Calculations on cubic Hg3PbTe4 [#221] with r²SCAN yield a formation energy of -0.13 eV per atom. Calculations on hexagonal CoRu7 [#187] with r²SCAN yield a shear modulus of elasticity of 175 GPa and a Young's modulus of 442 GPa.